Calculated properties

Within DFT-r2SCAN, RhIn/AlP(001) is found to have an interface energy of 0.79 J/m². C3 Cr2 Ho2 [No. 12] was studied in DFT-r2SCAN, where its field gradient Vzz (Cr) equals 1.33 ×10²¹ V/m², its field gradient's asymmetry (Cr) equals 0.12, its quadrupole coupling size (Cr) equals 4.82 MHz and its highest NQR line (Cr) equals 2.42 MHz. Within r²SCAN+rVV10, Ag2GaGeSe4 [I-4] is found to have a daylight through a 10 nm film of 58 %, a width of hyperbolic range of 0.13 eV and a mean interband ε2 from 800 to 2500 nm of 1.9. SnPbSi2O8 [Cmm2] was studied in DFT-PBEsol, where its density equals 6.857 g/cm³, its mean distance to the nearest neighbour equals 1.843 Å, its lattice constant a equals 6.348 Å, its lattice constant b equals 6.430 Å, its lattice constant c equals 6.052 Å and its mean distance from the Pb site to its 6 nearest neighbours equals 2.126 Å. Within DFT-r2SCAN, Au5 Rh1 Zn6 [No. 71] is found to have an electrons per atom (filled shells, Rh 4d) of 8.8, a band centre from the Fermi level (filled shells, Rh 4d) of -2.19 eV, an electrons per atom (filled shells, Au 5d) of 9.8, a band centre from the Fermi level (filled shells, Au 5d) of -5.16 eV, an electrons per atom (filled shells, Zn 3d) of 10 and a band centre from the Fermi level (filled shells, Zn 3d) of -7.78 eV. B2 K2 O6 Th1 [No. 166] was studied in DFT-r2SCAN, where its electron mass (in the ab plane) equals 0.58 m_e and its electron mass (along c) equals 0.50 m_e. Within DFT-PBEsol, BaSbH [P1] (+3% biaxial strain in the (010) plane) (remark: doubtful: the gap is so narrow that the bands may be inverted) is found to have an electron effective mass of 0.24 m_e. Within DFT-r2SCAN, Gd2Pd2Pb [P4/mbm] is found to have a states at the Fermi level of 0.50 per eV per atom.